First-principles data

| Crystal | Symmetry | Functional | Result |
|---|---|---|---|
| LuGaB2O6 | R-3 | PET-OMAD-S (machine-learned potential) | unit cell volume (hexagonal axes) 300.4 Å³; number of formula units Z 3; volume per atom 10.01 Å³ |
| CO2 | Pnma | DFT (LDA) | unit cell volume (Z = 4) 145.7 Å³; volume per atom 12.14 Å³ |
| trigonal K₃Sb₂Cl₉ | No. 150 | r²SCAN+rVV10 | unit cell volume 431.1 Å³; number of atoms in the cell 14 |
| orthorhombic Ni₄B₃ | - | revPBE | unit cell volume (28 atoms) 239.7 Å³; volume per atom 8.560 Å³ |
| hexagonal LaCu₂ | No. 191 | WC | unit cell volume 59.85 Å³; number of atoms in the cell 3 |
| cubic Te₃Se | No. 229 | DFT-PBEsol | unit cell volume (8 atoms) 230.5 Å³ |
| hexagonal TaWTe₄ | No. 187 | rev-vdW-DF2 | unit cell volume 158.8 Å³; number of formula units Z 1 |
| cubic CeSi₃ | No. 221 | DFT-r2SCAN | unit cell volume (Z = 1) 71.96 Å³; volume per atom 17.99 Å³ |
| rhombohedral GeSb₂Se₄ | No. 160 | rev-vdW-DF2 | unit cell volume (hexagonal axes, 21 atoms) 545.4 Å³ |
| monoclinic InGa₃NSb₃ | No. 8 | DFT-PBEsol | unit cell volume (16 atoms) 356.2 Å³; volume per atom 22.26 Å³ |
| monoclinic YMoN₃ | No. 9 | r²SCANh | unit cell volume 389.4 Å³; number of formula units Z 4 |
| tetragonal Mg₄RhNi | No. 97 | HISS | unit cell volume 211.6 Å³; number of formula units Z 2; volume per atom 17.63 Å³ |